At the r2SCAN+U level, Ag₃Mn₂F₇ [I4/mmm] shows a unit cell volume (Z = 2) of 343.0 Å³.
At the r2SCAN+rVV10 level, Sr3LaSbTe2Se [R3m] shows a unit-cell volume (hexagonal axes) of 839.0 Å³ and a number of atoms in the cell of 24.
According to rev-vdW-DF2, Ti₄Mo₂CoNi [I4/mmm] has a cell volume of 229.6 Å³ and a number of formula units Z of 2.
According to SevenNet-0 (machine-learned potential), In2BiSbO8 [Immm] has a unit cell volume (Z = 2) of 323.2 Å³ and a volume per atom of 13.47 Å³.
According to r²SCAN, TiRhIrCu [Pmmm] has a volume of the conventional unit cell (4 atoms) of 54.24 Å³.
At the MACE-MPA-0 (machine-learned potential) level, CaZrO3 [R-3] shows a cell volume (hexagonal axes, 30 atoms) of 426.2 Å³.
According to r2SCAN+rVV10, Ta3Te4S2 [P3m1] has a unit cell volume of 227.7 Å³ and a number of formula units Z of 1.
At the PET-OMat-S (machine-learned potential) level, Ag₇Co₃ [C2/m] shows a volume of the conventional unit cell (20 atoms) of 316.5 Å³.
At the r2SCAN+U level, LiTiVO4 [Imma] shows a unit-cell volume of 293.4 Å³ and a number of formula units Z of 4.
According to r2SCAN+rVV10, InAlO₃ [P6₃/mmc] has a conventional cell volume (10 atoms) of 108.0 Å³.
At the SevenNet-l3i5 (machine-learned potential) level, Mn3SnC [Cmcm] shows a cell volume (Z = 4) of 248.6 Å³.
At the LDA level, cubic AgTaO₃ shows a unit-cell volume (Z = 1) of 60.06 Å³ and a volume per atom of 12.01 Å³.
At the PBEsol level, CaSiSeO₆ [P312] shows a cell volume of 99.65 Å³ and a number of atoms in the cell of 9.
According to r²SCAN, SrSiF₆ [R3̄m] has a conventional cell volume (hexagonal axes, Z = 3) of 279.4 Å³ and a volume per atom of 11.64 Å³.
At the PBE level, PtS [P42/m] shows a unit-cell volume of 279.2 Å³ and a number of formula units Z of 8.
At the r2SCANh level, Sr₃Ta₆Si₄O₂₆ [P6̄2m] shows a unit-cell volume (39 atoms) of 524.5 Å³.
At the r²SCAN level, Na2TlInO4 [P2/m] shows a cell volume V of 103.2 Å³, a number of formula units Z of 1 and a volume per atom of 12.90 Å³.
At the r2SCAN+rVV10 level, Li7AsTe2 [Cmcm] shows a unit cell volume (Z = 4) of 764.4 Å³.
At the r2SCAN+rVV10 level, Cs3Tl3SrBr8 [R-3m] shows a unit cell volume (hexagonal axes) of 1941 Å³ and a number of formula units Z of 3.
According to r2SCANh, TiO₂(B) has a unit cell volume (Z = 8) of 286.6 Å³.
According to PBEsol, In₅P₂As₃ [I4̄m2] has a volume of the unit cell (20 atoms) of 541.7 Å³.
According to r²SCAN, NdRhGe [Pnma] has a cell volume (Z = 4) of 238.4 Å³.
According to r²SCAN, AlB₃P₃As [Cm] has a volume of the conventional unit cell (Z = 2) of 229.1 Å³ and a volume per atom of 14.32 Å³.
According to MACE-MPA-0 (machine-learned potential), TaNbAl6 [Cmmm] has a unit cell volume of 245.3 Å³ and a number of formula units Z of 2.
At the PET-OMat-S (machine-learned potential) level, Na2ScInCl6 [R3] shows a cell volume V (hexagonal axes, 30 atoms) of 847.5 Å³.
At the r2SCAN+rVV10 level, WTeO₆ [R3̄] shows a cell volume V (hexagonal axes, 24 atoms) of 283.9 Å³ and a volume per atom of 11.83 Å³.
At the PBEsol level, Ta2Nb3P5 [C2/m] shows a unit cell volume of 318.9 Å³, a number of atoms in the cell of 20 and a volume per atom of 15.95 Å³.
At the PBEsol level, PtRuNi2Ge4 [Pm] (remark: doubtful: it relaxed to a cell whose proportions differ from the given one's by over 8%) shows a cell volume V of 116.0 Å³, a number of formula units Z of 1 and a volume per atom of 14.50 Å³.
At the rev-vdW-DF2 level, SbMnO₃ [I4mm] shows a unit cell volume (10 atoms) of 123.2 Å³.
According to r2SCAN+rVV10, KSrP [Pnma] has a volume of the unit cell (12 atoms) of 376.2 Å³.
According to rVV10, SO₂ [Pmc2₁] has a volume of the conventional unit cell (12 atoms) of 168.2 Å³.
According to GFN1-xTB (tight binding), Ga₃AlP₃As [P3m1] has a cell volume of 180.1 Å³, a number of formula units Z of 1 and a volume per atom of 22.51 Å³.